Calculated properties

Calculations on In₄Ag₁₁Mg₉ in #65 with r2SCAN yield a calculated band gap of 0.00 eV.
Calculations on EuB2O4 in Pbcn with HSE06 yield a calculated band gap of 2.47 eV.
With r2SCAN+rVV10, we obtain for H₆B₈O₁₅ in #39 a formation energy of -2.10 eV/atom.
With HSE06, we obtain for TiMnCl₆ in #148 a volume of 23.2 Å³/atom.
With r2SCAN, we obtain for BeNaAs in #194 a mean longitudinal polar phonon of 31 meV.
With r2SCAN+U+rVV10, we obtain for MnV5Cl12 in C2/m an energy above hull of 1 meV/atom and a density of 3.11 g/cm³.
With r2SCAN shifted to the HSE06 gap, we obtain for Cu2ZrTeSeS in C2/m a refractive index at 589 nm (along b) of 3.12, a refractive index at 589 nm (at 25° from a) of 3.34 and a refractive index at 589 nm (at 12° from c) of 3.92.
With r2SCAN, we obtain for Ti₂Ba₅N₆ in #2 an energy above hull of 0.0 meV/atom, a cohesive energy of 4.95 eV/atom and a density of 5.51 g/cm³.
With HSE06, we obtain for NdTl₂KI₆ in #146 (remark: 4f levels left out) a calculated least direct gap of 3.76 eV, a calculated band gap with spin-orbit coupling of 3.52 eV and a calculated least direct gap with spin-orbit coupling of 3.57 eV.
Calculations on GaCoRhTi in #216 with HSE06 (remark: not the ground state) yield a density of states within about 0.2 eV of the Fermi level of 0.244 states/eV per atom, a spin polarisation near the Fermi level of 99.48 %, a shear modulus (Hill average) of 90.75 GPa, a Young's modulus (Hill average) of 233.1 GPa, an elastic constant C11 of 259.5 GPa and an elastic constant C12 of 140.2 GPa.
Calculations on BaCa2Ag4 in Immm with r2SCAN yield a permittivity at 633 nm (ε1) of -8.9 and a permittivity at 633 nm (ε2) of 8.2.
With r2SCAN, we obtain for Co₃Ta₂P in #194 a magnetisation of 0.12 T and a spin polarisation at Fermi level of 14 %.
With r2SCAN with HSE06 band edges, we obtain for C incorporated on the N sublattice in 4H-aluminium nitride (position 2a, x/a = 0, y/b = 0, z/c = 0.31) a zero phonon line (electron capture at charge 0) of 3.34 eV, a relaxation energy (electron capture at charge 0) of 0.77 eV, a mean phonon energy (electron capture at charge 0) of 83 meV, a lower bound on the Huang Rhys factor (electron capture at charge 0) of 9.3, a classical barrier to nonradiative capture (electron capture at charge 0) of 2.14 eV and an emission peak if radiative (electron capture at charge 0) of 2.57 eV.
With r2SCAN+rVV10, we obtain for C₁₈H₁₇BrO₂S in #2 a hole mass (at 12° from [101]) of 9.7 m_e, a hole mass (at 18° from [11−1]) of 22 m_e and a hole mass (at 7° from [1−10]) of 27 m_e.
With PBEsol, we obtain for silver gallium ditelluride in #122 (-3% isotropic strain within the (110) plane) a lowest optical phonon at the zone centre (negative if imaginary) of 23.98 cm⁻¹.
With r2SCAN+rVV10, we obtain for cubic BaF₂(111) on a rhombohedral RbLaS₂(0001) substrate a work of separation of 0.241 J/m², a shortest distance across of 2.95 Å and an interface dipole of 0.981 eV.
With r2SCAN, we obtain for LaNi2Pt in R-3m a states at the Fermi level of 0.73 per eV per atom.
With r2SCAN, we obtain for Ga₄Cu₂RhSr in #166 a nearest neighbours (Cu–Ga) of 2.51 Å, a nearest neighbours (Rh–Ga) of 2.59 Å and a nearest neighbours (Sr–Ga) of 3.22 Å.
Calculations on Zn₂Pt₃Hf in #164 with r2SCAN yield a reflectance (450 nm) of 37 %, a reflectance (550 nm) of 48 %, a reflectance (633 nm) of 63 % and a reflectance (650 nm) of 64 %.
Calculations on C₁₆H₁₆S₂ in #14 with r2SCAN+rVV10 yield a field gradient Vzz (S) of -24.0 ×10²¹ V/m², a field gradient's asymmetry (S) of 0.74, a quadrupole coupling size (S) of 40.3 MHz and a highest NQR line (S) of 21.9 MHz.
With PBEsol, we obtain for B2CO in I-42d (at 10 GPa) a calculated smallest direct gap of 3.610 eV.
Calculations on Pb₃InZr₅ in #193 with r2SCAN yield a rms displacement along one axis at 298 K (Zr) of 0.080 Å, a rms displacement along one axis at 298 K (In) of 0.076 Å and a rms displacement along one axis at 298 K (Pb) of 0.078 Å.
Calculations on CaSnGeP2 in R3m with BEEF-vdW yield a median energy of the optical transitions of 2.854 eV.
Calculations on zinc-blende mercuric selenide with r2SCAN+rVV10 yield a nearest neighbours (Hg–Se) of 2.66 Å.
Calculations on BiBaRbO₄ in #107 with r2SCAN yield a field gradient Vzz (Rb) of -0.12 ×10²¹ V/m², a field gradient's asymmetry (Rb) of 0.00, a quadrupole coupling size (Rb) of 0.387 MHz, a highest NQR line (Rb) of 0.193 MHz, a field gradient Vzz (Ba) of -4.78 ×10²¹ V/m² and a field gradient's asymmetry (Ba) of 0.00.
Calculations on caesium hydrogen selenate in #14 with r2SCAN yield a rms displacement at 298 K (Cs, a) of 0.158 Å, a rms displacement at 298 K (Cs, b) of 0.169 Å, a rms displacement at 298 K (Cs, c) of 0.171 Å, a rms displacement at 298 K (H, a) of 0.192 Å, a rms displacement at 298 K (H, b) of 0.216 Å and a rms displacement at 298 K (H, c) of 0.197 Å.
With HISS, we obtain for a slab cut parallel to the (112̄0) plane of Al₂Pt₄YMg (around 9 Å in thickness, indices relative to the ordered structure's axes) a density of states within about 0.2 eV of the Fermi level of 0.335 states/eV per atom.
Calculations on PdCo₂Ti₃ in #123 with r2SCAN yield an interband ε2 (3 eV) of 21 and an interband ε2 (5 eV) of 11.
Calculations on dinickel boride in #140 (8 GPa) with PBEsol yield a lowest optical phonon at the zone centre (negative if imaginary) of 170.4 cm⁻¹.
With a dielectric-dependent hybrid + SOC, we obtain for a SrHfO₃/KTa₀.₇₅Nb₀.₂₅O₃ heterostructure (substrate: KTa₀.₇₅Nb₀.₂₅O₃(001)) a hole barrier from the first layer into the second of -0.240 eV, a calculated first layer's gap of 6.31 eV and a calculated second layer's gap of 3.45 eV.
Calculations on SrBaSeSO₈ in #156 (-0.5% isotropic strain within the (101̄0) plane) with HSE06 yield a calculated smallest direct gap of 6.223 eV.
With r2SCAN, we obtain for NiFeAs in #129 a colour CIELAB (L*) of 78, a colour CIELAB (a*) of 2, a colour CIELAB (b*) of 2 and a colour CIELAB (C*) of 2.